## ScHfC2 (space group P63/mmc)
HSE06 hybrid DFT results
unit cell volume (8 atoms): 100.6 Å³

## rock-salt silver chloride
r2SCAN+D3(BJ) results
unit cell volume (Z = 4): 166.4 Å³

## Mo2S2SeTe (space group P21/m)
PET-OMat-S (machine-learned potential) results
remark: doubtful: it relaxed to a cell whose proportions differ from the given one's by over 8%
unit cell volume: 290.7 Å³
number of atoms in the cell: 12

## Ta2WRh (space group Fm-3m)
HSE06 hybrid DFT results
unit cell volume: 259.9 Å³
number of atoms in the cell: 16

## MnSc2S4 (space group Fd-3m)
r2SCAN meta-GGA results
unit cell volume (56 atoms): 1193 Å³

## Na2YBiTe4 (space group P2/m)
r2SCAN meta-GGA results
unit cell volume: 259.7 Å³
number of atoms in the cell: 8
volume per atom: 32.46 Å³

## Au8S (space group Immm)
DFT (PBEsol) results
unit cell volume: 337.5 Å³
number of atoms in the cell: 18

## CdZn3S2Te2 (space group P-4m2)
MACE-MPA-0 (machine-learned potential) results
unit cell volume (8 atoms): 209.7 Å³
volume per atom: 26.21 Å³

## TiSe2Br2 (space group C2/m)
HSE06+D3 results
unit cell volume (Z = 4): 519.4 Å³

## In2AlGaSe4 (space group I-42m)
DFT-LDA results
unit cell volume: 381.9 Å³
number of formula units Z: 2

## In4S3Te3 (space group C2/m)
PBE+D3(BJ) results
unit cell volume: 523.2 Å³
number of formula units Z: 2

## Gd2MnAlO6 (space group R-3)
PET-OMat-S (machine-learned potential) results
unit cell volume (hexagonal axes): 335.3 Å³
number of atoms in the cell: 30

## Sc5Pt4Li (space group P4/mmm)
DFT (PBEsol) results
unit cell volume (10 atoms): 177.8 Å³
volume per atom: 17.78 Å³

## Rb3ScF6 (space group Fm-3m)
r2SCAN meta-GGA results
unit cell volume (Z = 4): 792.4 Å³

## PbSiGe2 (space group R3m)
PET-OMAD-S (machine-learned potential) results
unit cell volume (hexagonal axes, 12 atoms): 313.0 Å³

## MgCu2ZnO4 (space group Pmmm)
MACE-MPA-0 (machine-learned potential) results
unit cell volume: 77.84 Å³
number of formula units Z: 1
volume per atom: 9.730 Å³

## CaBi4Si3O13 (space group P63)
r2SCAN meta-GGA results
unit cell volume (42 atoms): 568.7 Å³

## plutonium diselenide (space group P4/nmm)
r2SCAN meta-GGA results
unit cell volume: 142.7 Å³
number of atoms in the cell: 6

## GaAl2As3 (space group P31m)
DFT (PBEsol) results
unit cell volume: 273.4 Å³
number of atoms in the cell: 12
volume per atom: 22.78 Å³

## GdMnFeSi2 (space group I-4m2)
HSE06 hybrid DFT results
remark: doubtful
unit cell volume: 171.8 Å³
number of formula units Z: 2

## Co2Pd5Cu21 (space group P4/mmm)
DFT (PBE) results
unit cell volume: 352.5 Å³
number of atoms in the cell: 28

## RbKNaTiOF5 (space group Imm2)
SevenNet-l3i5 (machine-learned potential) results
unit cell volume: 314.2 Å³
number of atoms in the cell: 20

## Ta5As4 (space group I4/m)
r2SCAN+rVV10 results
unit cell volume: 329.6 Å³
number of formula units Z: 2

## BiInTe3 (space group P21/m)
rVV10 results
unit cell volume: 402.0 Å³
number of atoms in the cell: 10